Computed values

[r²SCAN] ZrFeAl intermetallic (Imma): mean Bader effective charge QB of Zr = 1.19 e, mean Bader effective charge QB of Fe = -1.32 e, mean Bader effective charge QB of Al = 0.13 e
[r²SCAN] iridium molybdenum silicide Ir2MoSi (P4/mmm): mean Bader effective charge QB of Ir = -1.20 e, mean Bader effective charge QB of Mo = 0.83 e, mean Bader effective charge QB of Si = 1.56 e
[r²SCAN] TmScO2Te (P2_1/m): mean Bader effective charge QB of Tm = 2.08 e, mean Bader effective charge QB of Sc = 2.00 e, mean Bader effective charge QB of O = -1.39 e, mean Bader effective charge QB of Te = -1.29 e
[r²SCAN] cesium gadolinium vanadium oxide Cs3GdV2O8 (P-3m1): mean Bader effective charge QB of Cs = 0.87 e, mean Bader effective charge QB of Gd = 2.23 e, mean Bader effective charge QB of V = 2.23 e, mean Bader effective charge QB of O = -1.16 e
[r²SCAN] iron nickel nitride Fe3Ni2N (P4_132): mean Bader effective charge QB of Fe = 0.66 e, mean Bader effective charge QB of Ni = -0.27 e, mean Bader effective charge QB of N = -1.44 e
[r²SCAN+rVV10] Ag2SnTe2S (Cmc2_1): mean Bader effective charge QB of Ag = 0.22 e, mean Bader effective charge QB of Sn = 1.10 e, mean Bader effective charge QB of Te = -0.35 e, mean Bader effective charge QB of S = -0.84 e
[r²SCAN] strontium palladium sulfide SrPd2S4 (P2_1/m): mean Bader effective charge QB of Sr = 1.58 e, mean Bader effective charge QB of Pd = 0.34 e, mean Bader effective charge QB of S = -0.57 e
[r²SCAN+rVV10] ZrHSeI (R3m): mean Bader effective charge QB of Zr = 1.96 e, mean Bader effective charge QB of H = -0.56 e, mean Bader effective charge QB of Se = -0.92 e, mean Bader effective charge QB of I = -0.48 e
[r²SCAN] CaLa2Mg3 (P4/mmm): mean Bader effective charge QB of Ca = 1.21 e, mean Bader effective charge QB of La = 0.64 e, mean Bader effective charge QB of Mg = -0.83 e
[r²SCAN] Mg3IrPt2In3 intermetallic (P-62m): mean Bader effective charge QB of Mg = 1.60 e, mean Bader effective charge QB of Ir = -1.73 e, mean Bader effective charge QB of Pt = -1.91 e, mean Bader effective charge QB of In = 0.25 e
[r²SCAN] Y2PtZn5 intermetallic (Cmcm): mean Bader effective charge QB of Y = 1.74 e, mean Bader effective charge QB of Pt = -1.77 e, mean Bader effective charge QB of Zn = -0.34 e
[r²SCAN] ScTi2Cu6 intermetallic (R-3m): mean Bader effective charge QB of Sc = 1.47 e, mean Bader effective charge QB of Ti = 1.19 e, mean Bader effective charge QB of Cu = -0.64 e